DFT results

According to DFT-PBE, AlVTiB6 [R3m] has a net magnetization of 0.00 Bohr magnetons per atom.